When La2Ni6Al (No. 164) is calculated with DFT-r2SCAN, the absorption cross section per unit volume of a small sphere in water from 400 to 700 nm is 15 μm²/μm³ and the absorption cross section per unit volume of a small sphere in water from 700 to 1350 nm is 4.0 μm²/μm³.

We ran DFT-r2SCAN on RhCuGa6 (No. 65) and found that its absorption cross section per unit volume of a small sphere in water from 400 to 700 nm is 14 μm²/μm³ and its absorption cross section per unit volume of a small sphere in water from 700 to 1350 nm is 3.8 μm²/μm³.

We ran DFT-r2SCAN on Nb4Zn2C (Fd-3m) and found that its absorption cross section per unit volume of a small sphere in water from 400 to 700 nm is 12 μm²/μm³ and its absorption cross section per unit volume of a small sphere in water from 700 to 1350 nm is 4.1 μm²/μm³.

We ran DFT-r2SCAN on Ca12PdZn6 (No. 204) and found that its absorption cross section per unit volume of a small sphere in water from 400 to 700 nm is 48 μm²/μm³ and its absorption cross section per unit volume of a small sphere in water from 700 to 1350 nm is 4.9 μm²/μm³.

When Ta2Ge (Pnma) is calculated with DFT-r2SCAN, the absorption cross section per unit volume of a small sphere in water from 400 to 700 nm is 13 μm²/μm³ and the absorption cross section per unit volume of a small sphere in water from 700 to 1350 nm is 4.3 μm²/μm³.

We ran DFT-r2SCAN on ScMn4Al8 (No. 139) and found that its absorption cross section per unit volume of a small sphere in water from 400 to 700 nm is 15 μm²/μm³ and its absorption cross section per unit volume of a small sphere in water from 700 to 1350 nm is 4.4 μm²/μm³.

We ran DFT-r2SCAN on MgZr4C3 (No. 166) and found that its absorption cross section per unit volume of a small sphere in water from 400 to 700 nm is 15 μm²/μm³ and its absorption cross section per unit volume of a small sphere in water from 700 to 1350 nm is 6.0 μm²/μm³.

When PdGa4Al (No. 140) is calculated with DFT-r2SCAN, the absorption cross section per unit volume of a small sphere in water from 400 to 700 nm is 7.0 μm²/μm³ and the absorption cross section per unit volume of a small sphere in water from 700 to 1350 nm is 2.3 μm²/μm³.